Calculated properties

formula & space group & case & theory & site-averaged isomer shift δ$_{IS}$ (rel. to NpAl$_2$) [mm/s] \\
\hline
Rb2KNp2O7 & P-1 & 237Np Mössbauer spectrum & DFT-r2SCAN & -46 \\